DFT results

V10Si6C (P-31m)
functional: r2SCAN meta-GGA
remark: metallic, and in good metals electrons carry most of the heat
B/G ratio: 1.46
speed of sound (longitudinal): 8.65 km/s
transverse elastic wave velocity v_t: 5.17 km/s
v_m: 5.72 km/s
T_D: 738 K
minimum phonon thermal conductivity: 2.0 W/(m·K)

KBiBeF₆ (P2₁/m, no. 11)
functional: r2SCAN meta-GGA
ΔH_f: -3.05 eV/atom

PoSbBr (P3m1, no. 156)
functional: rev-vdW-DF2
remark: without LO-TO splitting
top zone-centre optical mode: 165 cm⁻¹

CdZnSe₂(110) (I4̄2d, no. 122), top layer Se, then CdZn, from the bulk band edges
functional: r²SCAN+rVV10
surface ionisation energy: 5.96 eV

Sr2RhZn (P21/m)
functional: DFT (PBEsol)
ΔH_f: -0.27 eV/atom

Nb₂Ru (P3̄m1, no. 164), pressurized to 2 GPa
functional: MS0
density of states within about 0.2 eV of the Fermi energy: 0.416 states/eV per atom

Cr₃Ta₈O₂₄ (P2/m, no. 10)
functional: r²SCAN+U
ΔH_f: -2.99 eV/atom

Cu₂MgSnTe₄ (I4̄2m, no. 121), Cu-on-Mg antisite
functional: r²SCAN+rVV10 with HSE06 band edges
charge-state transition level (0/-1) referenced to the VBM: 0.12 eV
charge-state transition level (0/-1) under the CBM: 0.82 eV

BiRuSe (P2₁/c, no. 14), calculated at 600 K
functional: r2SCAN meta-GGA
wavenumber below which vibrational modes carry 50% of the heat current: 46 cm⁻¹
wavenumber below which vibrational modes carry 90% of the heat current: 99 cm⁻¹

YInSe₂ (R3m, no. 160)
functional: r²SCAN and r²SCAN+rVV10
static relative permittivity: 34.8

magnesium metaphosphate (C2/c, no. 15)
functional: r²SCAN shifted to the HSE06 gap
refractive index at 589 nm for light polarized almost perpendicular to the bc plane: 1.57
b-axis refractive index at 589 nm: 1.58
principal refractive index at 589 nm (axis inclined 8° to c): 1.59
expt.: MgP2O6 (amorphous): refractive index = 1.4974 (at 546.1 nm)

ScMgNi (I4mm, no. 107)
functional: r2SCAN meta-GGA
ΔH_f: -0.23 eV/atom